Simulation summary

| Formula | Space group | System | Method | Remark | Result |
|---|---|---|---|---|---|
| Ag₇Cu | I4/mmm, No. 139 | - | EAM (force field) | - | lowest optical phonon at the zone centre (negative if imaginary) 80.28 cm⁻¹ |
| CoGaMnRh | F4̄3m, No. 216 | - | r2SCAN meta-GGA | - | log moment slope with log volume 0.71; hydrostatic bulk modulus 169 GPa |
| CdTe₂Zn | Cm, No. 8 | Mn-for-Zn substitution, site 2a at 0.49 0 0.49, in the growth that favours it most | r2SCAN+rVV10 with HSE06 band edges | - | formation energy with Fermi level at valence band top (charge -1) 2.36 eV |
| CaLu₂O₄ | Pnma, No. 62 | at 300 K | r2SCAN meta-GGA | - | lattice thermal conductivity within one 100 nm grain (a) 1.5 W/(m K); lattice thermal conductivity within one 100 nm grain (b) 4.3 W/(m K); lattice thermal conductivity within one 100 nm grain (c) 1.5 W/(m K) |
| In₂SnTe₂ | C2/m, No. 12 | - | HSE06 hybrid DFT | - | calculated band gap 0.0 eV |
| CaCdSe₂ | P4/nmm, No. 129 | - | HSEsol | - | calculated band gap 1.9 eV |
| Al₄BaPd | Cmcm, No. 63 | - | r2SCAN meta-GGA | - | quadrupole coupling size (Pd) 28.7 MHz; highest NQR line (Pd) 8.60 MHz |
| CsH₂S₂Tl | I4/m, No. 87 | - | r2SCAN+rVV10 | - | field gradient Vzz (Cs) -3.59 ×10²¹ V/m²; field gradient's asymmetry (Cs) 0.00; quadrupole coupling size (Cs) 0.298 MHz; highest NQR line (Cs) 0.064 MHz; field gradient Vzz (Tl) -2.06 ×10²¹ V/m²; field gradient's asymmetry (Tl) 0.00 |
| FeMgO₂ | Fddd, No. 70 | - | r2SCAN+U | - | largest atomic moment 3.44 μB; magnetisation 0.00 T; lead of parallel spins over the best other order -35 meV per magnetic atom |
| Ag₃AuTe₂ | P1̄, No. 2 | - | r2SCAN+rVV10 | - | elastic constant (C24) -5.7 GPa; elastic constant (C25) 0.9 GPa; elastic constant (C26) 6.6 GPa; elastic constant (C34) -5.9 GPa; elastic constant (C35) 6.1 GPa; elastic constant (C36) -2.9 GPa |
| LiO₁₂P₄Yb | C2/c, No. 15 | - | r2SCAN meta-GGA | - | sizes of spin moments (with spin-orbit coupling, Yb) 0.88 μB; net spin moment (with spin-orbit coupling) 0.91 μB per formula unit |
| CaCrLa₂O₆ | P1̄, No. 2 | - | r2SCAN+U shifted to the HSE06 gap | - | calculated onset above band gap 0.37 eV; onset of direct absorption at 10 per μm 3.65 eV; direct absorption at 589 nm 0.00 per μm; efficiency of an ideal solar cell 0.5 μm thick by direct absorption 5.0 % |
| Ce₃Rb₄S₈V | R3̄m, No. 166 | - | r2SCAN+rVV10 | - | magnetisation 0.13 T; spin polarisation at Fermi level 100 % |
| O₆SnSr₂Zr | Fm3̄m, No. 225 | - | r2SCAN+rVV10 | - | energy of formation -3.1 eV per atom |
| amorphous GeO2 | - | Ga on Ge's site, mean over sites | HSE06 hybrid DFT | this method missed its lab check; a learned potential made the glass | vertical level above valence band (charge 0 to -1) 3.50 eV; vertical level below conduction band (charge 0 to -1) 1.73 eV; vertical level above valence band (charge -1 to 0) 0.44 eV; vertical level below conduction band (charge -1 to 0) 4.78 eV |
| Ag₂BiPd₂ | C2/m, No. 12 | - | r2SCAN meta-GGA | - | states at the Fermi level 0.35 per eV per atom |
| IrMg₄Pt₃ | P4/mmm, No. 123 | Ir-193 Mossbauer data | r2SCAN meta-GGA | - | isomer shift against Ir metal (Ir) -0.40 mm/s |
| Au₂S₂Sr | I4₁/amd, No. 141 | H in an interstitial position | HSE06 hybrid DFT | - | transition level above valence band (+1/-1) 1.62 eV; transition level below conduction band (+1/-1) 0.80 eV |
| Fe5O7 | C2/m | (10-1) surface, ending in FeO over O | r2SCAN meta-GGA | - | work function 5.8 eV |
| Ag₂F₈LuNa | I422, No. 97 | - | r2SCAN shifted to the HSE06 gap | - | refractive index at long wavelengths 1.67; electronic permittivity 2.80; refractive index at 589 nm 1.73; birefringence at long wavelengths 0.130; birefringence at 589 nm 0.178; Abbe number 11 |
| Nb3S2 | I4/mmm | - | DFT-LDA | - | density of states within about 0.2 eV of the Fermi level 0.524 states/eV per atom |
| SrCoPoO5 | C2/c | - | r2SCAN+U | - | energy above hull 73 meV/atom; density 6.11 g/cm³; formation energy with spin-orbit coupling -1.534 eV/atom |
| MnNbTi | I4mm, No. 107 | - | r2SCAN meta-GGA | - | mean Bader charge (Ti) 1.02 e; mean Bader charge (Nb) 0.00 e; mean Bader charge (Mn) -1.02 e |
| B₆Eu₃Rh₈ | Fmmm, No. 69 | - | r2SCAN meta-GGA | - | resistivity times mean free path along worst axis 27.8 ×10⁻¹⁶ Ω m²; spin polarisation of current -38 % |